Calculated properties

When HgCuMg₂O₄ (R3m, No. 160) is calculated with PBE+D3(BJ) (remark: another spin order may be lower), the magnetic moment is 1.03 μB per formula unit.
When MnLiSe₂ (P-6m2, No. 187) is calculated with r²SCAN, the magnetic moment is 4.1 μB per formula unit.
When FeRuBa₂Se₆ (Fm-3m, No. 225) is calculated with TASK (remark: another spin order may be lower), the magnetic moment is 7.65 μB per formula unit.
When spinel WNa₂O₄ is calculated with GGA-PBEsol, the magnetic moment is 0.00 μB per formula unit.
We ran r²SCAN on CuEuOSe (P4/nmm, No. 129) and found that its magnetic moment is 6.18 μB per formula unit.
When Ni₄Co (I4/m, No. 87) is calculated with r²SCAN, the magnetic moment is 4.79 μB per formula unit.
We ran r²SCAN on Al₃Hg₂Pd₃Ni (I4mm, No. 107) and found that its magnetic moment is 0.00 μB per formula unit.
We ran HSE06+D3 on TcAgCl₆ (C2, No. 5) and found that its magnetic moment is 2.0 μB per formula unit.
When Fe₃Zr₃N (Fd-3m, No. 227) is calculated with r²SCAN, the magnetic moment is 5.52 μB per formula unit.
When RbNaO2 (Pmmn) is calculated with r²SCAN, the magnetic moment is 0.00 μB per formula unit.
We ran r²SCAN on A15 Mo₃Ge (Pm-3n, No. 223) and found that its magnetic moment is 0.00 μB per formula unit.
We ran r²SCAN+rVV10 on SnZnCuLiS₄ (I-4, No. 82) and found that its magnetic moment is 0.00 μB per formula unit.
We ran r²SCAN on AuSc₅ (C2/m, No. 12) and found that its magnetic moment is 1.83 μB per formula unit.
We ran r²SCAN+rVV10 on ZnSi₂O₅ (P2₁, No. 4) and found that its magnetic moment is 0.00 μB per formula unit.
When PdNi6 (Immm) is calculated with GGA-PBEsol (remark: another spin order may be lower), the magnetic moment is 4.16 μB per formula unit.
When VCuLi₂O₄ (I-42m, No. 121) is calculated with r²SCAN+U, the magnetic moment is 0.00 μB per formula unit.
When MgAl6Nb6O18 (R-3) is calculated with r²SCAN, the magnetic moment is 0.00 μB per formula unit.
When Ni2NbAl (Fm-3m) is calculated with vdW-DF2, the magnetic moment is 0.00 μB per formula unit.